DFT results

C2H6BaN8O4 (space group C2/c) was studied in r²SCAN+rVV10 and r²SCAN, where its strongest infrared line equals 2556 cm-1, its strongest infrared line's intensity equals 8789 km/mol, its total infrared intensity equals 20345 km/mol and its highest polar longitudinal frequency equals 3576 cm-1.
Al1 Ga1 O4 Zn1 (space group Imma) was studied in r²SCAN, where its strongest infrared line equals 458 cm-1, its strongest infrared line's intensity equals 1283 km/mol, its total infrared intensity equals 4630 km/mol and its highest polar longitudinal frequency equals 759 cm-1.
Ag2 Al2 Se3 Te1 (space group C2) was studied in r²SCAN+rVV10 and r²SCAN, where its strongest infrared line equals 313 cm-1, its strongest infrared line's intensity equals 471 km/mol, its total infrared intensity equals 1997 km/mol and its highest polar longitudinal frequency equals 382 cm-1.
F1 Ge1 O3 P1 (space group P21/c) was studied in r²SCAN+rVV10 and r²SCAN, where its strongest infrared line equals 1066 cm-1, its strongest infrared line's intensity equals 1346 km/mol, its total infrared intensity equals 4270 km/mol and its highest polar longitudinal frequency equals 1217 cm-1.
Within r²SCAN and HSE06, As1 Cu1 O4 Tl1 (space group C2/c) is found to have a strongest infrared line of 852 cm-1, a strongest infrared line's intensity of 489 km/mol, a total infrared intensity of 3383 km/mol and a highest polar longitudinal frequency of 900 cm-1.
Within r²SCAN+rVV10 and HSE06, salesite Cu(IO3)(OH) is found to have a strongest infrared line of 3382 cm-1, a strongest infrared line's intensity of 971 km/mol, a total infrared intensity of 5282 km/mol and a highest polar longitudinal frequency of 3410 cm-1.